We ran r2SCAN on a neutral F vacancy in Sr2Ti2Sb2OF2 (I4/mmm) (F-rich) and found that its formation energy is 6.37 eV. We ran N12 on monoclinic Ba2Ag2S2Se (C2/m) (-1.5% biaxial strain in the (001) plane) and found that its energy relative to the unstrained cell is 3.726 meV/atom and its mean in-plane stress, positive in tension is -1.356 GPa. When monoclinic Rb4AuHCl2 (P2/m) is calculated with r²SCAN+rVV10, the energy above hull is 57 meV/atom, the cohesive energy is 2.73 eV/atom, the density is 3.62 g/cm³ and the formation energy with spin-orbit coupling is -1.202 eV/atom. When the point defect v_{Ca} in rock-salt CaSe is calculated with r²SCAN+rVV10 with HSE06 band edges, the zero phonon line (electron capture at charge -1) is 2.13 eV, the relaxation energy (electron capture at charge -1) is 0.45 eV, the mean phonon energy (electron capture at charge -1) is 26 meV, the lower bound on the Huang Rhys factor (electron capture at charge -1) is 16.9, the classical barrier to nonradiative capture (electron capture at charge -1) is 1.59 eV and the emission peak if radiative (electron capture at charge -1) is 1.68 eV. When Li on Sr's site in Sr3Al3Ge2SbO14 (P321) (in the growth that favours it most) is calculated with r²SCAN with HSE06 band edges (remark: further charges may be stable), the formation energy with Fermi level in mid gap is 1.25 eV. When tetragonal VO2 (I4/m) is calculated with r²SCAN+U, the elastic constant (C16) is 5.1 GPa. We ran r2SCAN on monoclinic Sr2InTaO6 (C2/m) and found that its electron density of states mass is 0.64 m_e, its effective density of conduction states at 300 K is 1.3e+19 per cm³, its distance to the next conduction band is 0.35 eV, its hole mass is 2.6 m_e, its hole density of states mass is 6.1 m_e and its effective density of valence states at 300 K is 3.7e+20 per cm³. We ran LDA on hexagonal LaPd6Si4 (P-6m2) and found that its volume is 15.1 Å³ per atom.